intermetallic TiTaCrRu (P4mm)
functional: r²SCAN
R(450 nm): 58 %
R(550 nm): 55 %
R(633 nm): 52 %
R(650 nm): 52 %